With DFT (PBE), we obtain for monoclinic In5GaAs6 (space group Pm) a cell volume V (Z = 1) of 343.4 Å³.

With DFT (PBE), we obtain for K2ICl3 (space group R-3m) a conventional cell volume (hexagonal axes, 18 atoms) of 696.8 Å³ and a volume per atom of 38.71 Å³.

With r2SCAN meta-GGA, we obtain for cubic Li3Ni6Cu3Si4 (space group F-43m) a volume of the conventional unit cell of 1368 Å³ and a number of formula units Z of 8.

With PET-OMat-S (machine-learned potential), we obtain for hexagonal CeIrAs (space group P6_3/mmc) a conventional cell volume of 123.3 Å³, a number of atoms in the cell of 6 and a volume per atom of 20.56 Å³.

Calculations on tetragonal TaRh2Al (space group P4/mmm) with r²SCAN+rVV10+SOC yield a volume of the unit cell (4 atoms) of 57.14 Å³.

Calculations on Pb3SnS4 (space group Pm) with r²SCAN+rVV10 yield a unit cell volume (Z = 1) of 205.7 Å³.

With r²SCAN+SOC, we obtain for tetragonal Au2ZnSiS4 (space group I-42m) a cell volume V (Z = 2) of 325.4 Å³ and a volume per atom of 20.34 Å³.

With DFT (PBEsol), we obtain for orthorhombic AuSn2Sb2 (space group C222) a cell volume (20 atoms) of 508.4 Å³.